First-principles data

With r2SCAN+rVV10, we obtain for Ge2ZnO2Br2 in No. 2 a cell volume V (7 atoms) of 131.1 Å³ and a volume per atom of 18.73 Å³. Calculations on the niobium zirconium oxide NbZr3O8 in No. 139 with r²SCAN yield a cell volume V of 259.4 Å³ and a number of atoms in the cell of 24. With MACE-MPA-0 (machine-learned potential), we obtain for USbSe in No. 129 a cell volume V (Z = 2) of 149.6 Å³. With r²SCAN, we obtain for Au6Ag2In intermetallic in No. 12 a cell volume V of 321.4 Å³ and a number of formula units Z of 2. With PBEsol, we obtain for LiMg2Pt intermetallic in No. 225 a volume of the unit cell of 257.9 Å³ and a number of formula units Z of 4. With r2SCAN+rVV10, we obtain for the molybdenum tin arsenide MoSn3As6 in No. 166 a unit-cell volume (hexagonal axes, 30 atoms) of 687.3 Å³ and a volume per atom of 22.91 Å³. Calculations on Hf6PdZn in Pm-3 with r2SCAN+rVV10 yield a conventional cell volume of 156.7 Å³ and a number of formula units Z of 1. Calculations on the yttrium cobalt boride YCo4B4 in No. 137 with PBE yield a volume of the conventional unit cell (Z = 2) of 174.6 Å³. Calculations on the indium aluminum phosphide InAl2P3 in No. 9 with r²SCAN yield a cell volume V (Z = 4) of 530.2 Å³. Calculations on HfZr intermetallic in No. 65 with PET-OMat-S (machine-learned potential) yield a unit cell volume of 90.36 Å³ and a number of atoms in the cell of 4. Calculations on Ag2HgSiTeSe3 in No. 8 with r2SCAN+rVV10 yield a unit cell volume (Z = 2) of 422.2 Å³ and a volume per atom of 26.39 Å³. With r²SCAN, we obtain for Mg3ZnAg2 intermetallic in No. 123 a cell volume of 106.8 Å³ and a number of formula units Z of 1. With r²SCAN, we obtain for o-SiP2 in No. 62 a unit cell volume of 515.8 Å³, a number of atoms in the cell of 24 and a volume per atom of 21.49 Å³. Calculations on C2H4CdN8O2 in No. 2 with r2SCAN+rVV10 yield a cell volume of 680.7 Å³ and a number of formula units Z of 4. Calculations on Ba3La2UAs6 in C2/m with r2SCAN+rVV10 yield a unit-cell volume (Z = 2) of 751.9 Å³. With SG4, we obtain for the barium nickel phosphide Ba4NiP in No. 10 a cell volume V (6 atoms) of 267.8 Å³. Calculations on the niobium molybdenum oxide Nb2MoO8 in No. 35 with r²SCAN yield a unit-cell volume (22 atoms) of 308.0 Å³. Calculations on MgCd5S6 in C222 with PBEsol yield a unit cell volume of 585.5 Å³ and a number of formula units Z of 2. With r2SCAN+rVV10, we obtain for the sodium magnesium bromide Na2MgBr4 in No. 65 a volume of the conventional unit cell of 386.8 Å³ and a number of formula units Z of 2. Calculations on the calcium nickel germanide CaNiGe2 in No. 63 with r²SCAN yield a unit cell volume (Z = 4) of 291.2 Å³. Calculations on PtAg3 intermetallic in No. 10 with MACE-MPA-0 (machine-learned potential) yield a cell volume V of 69.52 Å³ and a number of formula units Z of 1. Calculations on the cobalt tin germanide Co2Sn3Ge in No. 224 with LDA yield a unit cell volume of 211.9 Å³ and a number of formula units Z of 2. Calculations on the platinum aluminum silicide Pt2AlSi in No. 31 with r²SCAN yield a cell volume (Z = 2) of 122.0 Å³. With r²SCAN, we obtain for Ag5Cu4 intermetallic in No. 42 a unit cell volume of 531.3 Å³ and a number of atoms in the cell of 36.